First-principles data

C18H14Cl2N2O2 [P-1, #2]; r²SCAN+rVV10; formation energy: -0.14 eV per atom
Mn2AuBr8 [C2/m]; hybrid DFT (HSE06); calculated single-spin-channel band gap: 1.98 eV
bilayer with In2Se3-tet on top of HfNCl; r²SCAN+rVV10 with HSE06 band edges (remark: this method failed a lab check: barrier for holes); band offset VBM(HfNCl) − VBM(In2Se3-tet): -1.99 eV
film of hexagonal CdSe(10-10) on trigonal BaZnO2(10-10); r²SCAN+rVV10; ideal work of separation: 0.98 J/m²; shortest nearest-neighbour distance across the interface: 2.20 Å; dipole potential step across the interface: 1.10 eV
U2Co2Sn [P4/mbm, #127]; PBEsol+SOC (remark: doubtful); electronic DOS in a window of about ±0.2 eV centered on the Fermi energy: 1.977 states/eV per atom; max. atomic spin moment ms: 0.365 μ_B; magnitude of the largest atomic orbital magnetic moment: 0.454 μ_B
Ti4AuSi4 [C2/m]; DFT (r2SCAN); average interband contribution to Im(ε) in the 800–2500 nm range: 37
Cu4SnP10 [R3m], As on P's site, site 9b at 0.17 0.83 0.33, in the growth that favours it most; r²SCAN with HSE06 band edges; defect formation enthalpy with the Fermi energy at midgap: 0.05 eV
C10H12BrNO3S [P21, #4]; r²SCAN+rVV10; density of states effective mass for electrons: 9.2 mₑ; effective density of states in the conduction band at room temperature: 7e+20 cm⁻³; energy distance from the lowest conduction band to the next: 0.00 eV; hole effective mass: 4.6 mₑ; hole density-of-states effective mass: 6.9 mₑ; VB effective density of states at room temperature: 4.5e+20 cm⁻³
In3Ga2As5 (100) [C2, #5], 14.0-Å-thick slab; hybrid DFT (HSE06); calculated band gap Eg: 1.38 eV
Ba4TiSb4 [P42/nmc, #137], oxygen replacing antimony, Δμ at the growth limit of lowest defect ΔHf; r²SCAN+rVV10 with HSE06 band edges; charge-state +1 formation energy (EF at the VB maximum): 1.68 eV; charge-state 0 formation energy (EF at the VB maximum): 2.61 eV; charge-state -1 formation energy (EF at the VB maximum): 3.82 eV
Mg3ZnO4 [C2/m], -0.8% biaxial strain in the (010) plane; hybrid DFT (HSE06); calculated Eg (direct): 5.698 eV
MoAlB4 [Immm, #71]; LDA (VWN); electronic DOS in a window of about ±0.2 eV centered on the Fermi energy: 0.307 states/eV per atom